Computed values

Calculations on trigonal Al1 Ge2 In1 Sr1 [P3m1] with r²SCAN yield a fraction of incident sunlight absorbed by an opaque specimen of 55 %, a T_vis of a 10 nm film of 21 %, a spectral width of the indefinite-permittivity range of 0.00 eV and an average interband dielectric loss factor ε″ over the 800–2500 nm band of 2.8.
With r2SCAN+rVV10, we obtain for rhombohedral Bi8 Te3 [R-3m] a fraction of incident sunlight absorbed by an opaque specimen of 33 %, a T_vis of a 10 nm film of 7 %, a spectral width of the indefinite-permittivity range of 0.00 eV and an average interband dielectric loss factor ε″ over the 800–2500 nm band of 43.
With r2SCAN+rVV10, we obtain for rhombohedral La5 P8 Y3 [R-3m] a fraction of incident sunlight absorbed by an opaque specimen of 65 %, a T_vis of a 10 nm film of 46 %, a spectral width of the indefinite-permittivity range of 0.00 eV and an average interband dielectric loss factor ε″ over the 800–2500 nm band of 9.4.
With r2SCAN+rVV10, we obtain for monoclinic As1 Bi2 La4 Sb1 [P2/m] a fraction of incident sunlight absorbed by an opaque specimen of 62 %, a T_vis of a 10 nm film of 41 %, a spectral width of the indefinite-permittivity range of 0.00 eV and an average interband dielectric loss factor ε″ over the 800–2500 nm band of 11.